EuScO3 [R3c] / r²SCAN / crystal density 6.22 g/cm³ / formation energy with respect to competing phases 33 meV atom⁻¹ / cohesive energy E$_c$ 6.41 eV/atom
ZnBe$_2$P$_2$ [#160] / r²SCAN / crystal density 3.24 g/cm³ / formation energy with respect to competing phases 41 meV atom⁻¹ / cohesive energy E$_c$ 3.44 eV/atom